Calculations on NaLi2UCl6 (R3, no. 146) with r²SCAN+U yield a c-axis electron effective mass of 42 mₑ.
With r²SCAN+U+rVV10, we obtain for MoOF (P3m1) an in-plane (ab) electron effective mass of 2.4 mₑ and a c-axis electron effective mass of 44 mₑ.
Calculations on CsTlBr2 (R-3m, no. 166) with r²SCAN+rVV10 yield an in-plane (ab) electron effective mass of 0.41 mₑ and a c-axis electron effective mass of 0.71 mₑ.
With r2SCAN meta-GGA, we obtain for Fr3PbHg2F9 (P-3m1, no. 164) an in-plane (ab) electron effective mass of 0.48 mₑ and a c-axis electron effective mass of 0.44 mₑ.
Calculations on bismuthyl fluoride (Pnma, no. 62) with r2SCAN meta-GGA yield an effective mass of electrons along the crystallographic b axis of 0.41 mₑ, a c-axis electron effective mass of 0.65 mₑ and an electron mass parallel to the a-axis of 2.7 mₑ.
Calculations on Ca4PbSn (P4/mmm, no. 123) with r2SCAN meta-GGA yield an in-plane (ab) electron effective mass of 0.47 mₑ and a c-axis electron effective mass of 0.44 mₑ.
With r2SCAN meta-GGA, we obtain for fluoro-tremolite Ca2Mg5Si8O22F2 a m_e* (8° from c*) of 0.46 mₑ, an effective mass of electrons along the crystallographic b axis of 0.48 mₑ and an electron effective mass at 8° from the a axis of 0.51 mₑ.
With r²SCAN+rVV10, we obtain for BaSr2Eu2Cl10 (I4/mmm, no. 139) an in-plane (ab) electron effective mass of 0.78 mₑ.
Calculations on potassium tetraperoxotantalate(V) (I-42m, no. 121) with r2SCAN meta-GGA yield an in-plane (ab) electron effective mass of 2.9 mₑ and a c-axis electron effective mass of 0.97 mₑ.
With r²SCAN+rVV10, we obtain for CsAuCl2 (R-3m, no. 166) an in-plane (ab) electron effective mass of 1.1 mₑ and a c-axis electron effective mass of 0.58 mₑ.
With r2SCAN meta-GGA, we obtain for LaBi2O4I (P4/mmm, no. 123) an in-plane (ab) electron effective mass of 0.19 mₑ and a c-axis electron effective mass of 0.61 mₑ.
Calculations on Ca4ErO(BO3)3 (Cm, no. 8) with r2SCAN meta-GGA yield an effective mass m_n* for electrons 7° away from the c axis of 0.45 mₑ, an effective mass of electrons along the crystallographic b axis of 0.75 mₑ and an electron effective mass at 7° from the normal to the bc plane of 0.94 mₑ.
With r2SCAN meta-GGA, we obtain for ReGaSi (P4/nmm, no. 129) an in-plane (ab) electron effective mass of 0.61 mₑ and a c-axis electron effective mass of 0.41 mₑ.
Calculations on Sr3Cu3(PO4)4 (P21/c) with r2SCAN meta-GGA yield an effective mass of electrons along the crystallographic b axis of 8.9 mₑ.
Calculations on C12H11N3OS (P-1, no. 2) with r²SCAN+rVV10 yield an electron effective mass at 14° from the a axis of 1.2 mₑ, an effective mass m_n* for electrons 19° away from the c axis of 2.5 mₑ and an effective electron mass at 4° to the b* axis of 17 mₑ.
Calculations on AgNpH2Cl8 (P-1, no. 2) with r²SCAN+rVV10 yield a c-axis electron effective mass of 1.4 mₑ and an effective mass of electrons in the [110] direction of 13 mₑ.